Computed values

Formula & Space group & System & Functional & Median mean free path of heat-carrying phonons [nm] & Median group velocity of heat-carrying phonons [km s⁻¹] & κ-weighted median phonon relaxation time [ps] \\
\hline
BaLaCuS3 & Pnma & at 600 K & r²SCAN+rVV10 & 10 & 2.0 & 5.0 \\